Compound; Symmetry; Theory; Remark; Result
SrOs2P2; I4/mmm; r²SCAN; -; Fermi-level DOS including spin-orbit effects 0.36 per eV per atom
Hf2Te3; P-1; r2SCAN+rVV10; -; Fermi-level DOS including spin-orbit effects 0.47 per eV per atom
TaPdTe2; P21/c; r2SCAN+rVV10; -; Fermi-level DOS including spin-orbit effects 0.33 per eV per atom
NiRhPtGa; I-4m2; r²SCAN; -; Fermi-level DOS including spin-orbit effects 0.61 per eV per atom
W2AlB; P63/mmc; r²SCAN; -; "Fermi-level DOS including spin-orbit effects 0.47 per eV per atom; cohesive energy Ec including the spin-orbit interaction 6.37 eV per atom"
Sr3Ti2TaO9; P-3m1; r2SCAN+U; -; Fermi-level DOS including spin-orbit effects 0.16 per eV per atom
RhPd3Sn4; Pm; r²SCAN; -; Fermi-level DOS including spin-orbit effects 0.25 per eV per atom
Cr2TeSe2; Immm; r²SCAN; -; Fermi-level DOS including spin-orbit effects 0.32 per eV per atom
Nb12WSn3; Pmmm; r²SCAN; -; Fermi-level DOS including spin-orbit effects 0.83 per eV per atom
Y4Au3Al; Pmm2; r²SCAN; -; Fermi-level DOS including spin-orbit effects 0.69 per eV per atom
Y6Au2N; P21/c; r²SCAN; -; Fermi-level DOS including spin-orbit effects 0.70 per eV per atom
Ba2HoReO6; Fm-3m; r²SCAN; 4f levels left out; Fermi-level DOS including spin-orbit effects 0.29 per eV per atom
La3Ir2Ge4; C2/m; r²SCAN; -; Fermi-level DOS including spin-orbit effects 0.41 per eV per atom
Sc4C2BiAs; P-6m2; r²SCAN; -; Fermi-level DOS including spin-orbit effects 0.27 per eV per atom
Sr2Au5Si3; Ibam; r²SCAN; -; Fermi-level DOS including spin-orbit effects 0.35 per eV per atom
BaIn4Sn2; Cmmm; r²SCAN; -; Fermi-level DOS including spin-orbit effects 0.45 per eV per atom
Mo3PtN; Pm-3m; r²SCAN; -; Fermi-level DOS including spin-orbit effects 0.74 per eV per atom
IrGe2; I4/mcm; r²SCAN; -; Fermi-level DOS including spin-orbit effects 0.27 per eV per atom
VCrIr6; P-6m2; r²SCAN; -; "Fermi-level DOS including spin-orbit effects 0.58 per eV per atom; cohesive energy Ec including the spin-orbit interaction 6.18 eV per atom"
Ni3InSn5; C2/m; r²SCAN; -; Fermi-level DOS including spin-orbit effects 0.28 per eV per atom
Mg4PdSn2; Cmmm; r²SCAN; -; Fermi-level DOS including spin-orbit effects 0.31 per eV per atom
Nb5W4Rh; P4/mmm; r²SCAN; -; "Fermi-level DOS including spin-orbit effects 0.52 per eV per atom; cohesive energy Ec including the spin-orbit interaction 6.84 eV per atom"
Y2NiAuGa4; Amm2; r²SCAN; -; Fermi-level DOS including spin-orbit effects 0.24 per eV per atom
MnTeO4; Cmmm; r2SCAN+U; -; Fermi-level DOS including spin-orbit effects 0.14 per eV per atom
HfTi5Pt6; Cmmm; r²SCAN; -; "Fermi-level DOS including spin-orbit effects 0.59 per eV per atom; cohesive energy Ec including the spin-orbit interaction 5.99 eV per atom"